Simulation summary

compound  symmetry  theory  ΔHf [eV atom⁻¹]
Ti3C  Immm, #71  DFT (r2SCAN)  -0.52